We ran PET-OMAD-S (machine-learned potential) on tetragonal Ge$_2$MoNb$_2$ [P4/mbm, No. 127] and found that its unit-cell volume is 159.0 Å³, its number of atoms in the cell is 10 and its volume per atom is 15.90 Å³.
We ran r²SCAN+rVV10 on orthorhombic Cl$_5$Cu$_2$K$_2$ [Ima2, No. 46] and found that its unit-cell volume (Z = 4) is 876.6 Å³.
We ran GGA-PBE on tetragonal AsMnNi [P4/nmm, No. 129] and found that its unit-cell volume (Z = 2) is 81.48 Å³.
We ran r²SCAN+rVV10 on trigonal As$_2$Cd [P-3m1, No. 164] and found that its unit-cell volume (Z = 1) is 64.74 Å³ and its volume per atom is 21.58 Å³.
When orthorhombic Bi$_4$Cd$_3$MgZr$_4$ [Amm2, No. 38] is calculated with GGA-PBEsol, the unit-cell volume is 583.2 Å³, the number of formula units Z is 2 and the volume per atom is 24.30 Å³.
When orthorhombic B$_4$CoMn$_3$ [Cmc2$_1$, No. 36] is calculated with r2SCAN meta-GGA, the unit-cell volume is 263.4 Å³ and the number of formula units Z is 4.
When monoclinic Al$_2$O$_5$SrZn [C2, No. 5] is calculated with GGA-PBEsol, the unit-cell volume is 217.4 Å³, the number of atoms in the cell is 18 and the volume per atom is 12.08 Å³.
We ran r²SCAN+U on orthorhombic O$_4$VZn$_2$ [Imma, No. 74] and found that its unit-cell volume is 295.7 Å³ and its number of formula units Z is 4.
We ran HSE06 hybrid DFT on Li2AgGaSiS5 [P21] and found that its unit-cell volume is 407.4 Å³, its number of formula units Z is 2 and its volume per atom is 20.37 Å³.
When hexagonal AsSc$_2$Te [P6$_3$/mmc, No. 194] is calculated with GGA-PBEsol, the unit-cell volume (Z = 2) is 176.0 Å³ and the volume per atom is 22.00 Å³.
We ran r2SCAN meta-GGA on trigonal AgMg$_6$Pt$_2$ [P-3m1, No. 164] and found that its unit-cell volume (Z = 1) is 158.4 Å³.
We ran GGA-PBEsol on monoclinic CoFe$_3$Mo [Cm, No. 8] and found that its unit-cell volume (Z = 2) is 117.5 Å³.